Computed values

LaFeNi$_{3}$Cu (P$\bar{6}$m2) was studied in DFT-r2SCAN, where its unscreened Drude plasma energy equals 4.06 eV, its minimum Drude plasma frequency over polarization directions equals 3.39 eV, its lowest plasmon energy ħω_pl equals 9.23 eV, its plasmonic quality factor −ε$_{1}$/ε$_{2}$ at 633 nm equals 0.34, its total solar absorptance of an opaque surface equals 38 % and its visible light transmittance of a 10 nm film equals 22 %. Within DFT-r2SCAN, La2Ni4PtAs3 (P-4m2) is found to have an unscreened Drude plasma energy of 3.26 eV, a minimum Drude plasma frequency over polarization directions of 2.14 eV, a lowest plasmon energy ħω_pl of 14.28 eV, a plasmonic quality factor −ε$_{1}$/ε$_{2}$ at 633 nm of 0.06, a total solar absorptance of an opaque surface of 47 % and a visible light transmittance of a 10 nm film of 32 %.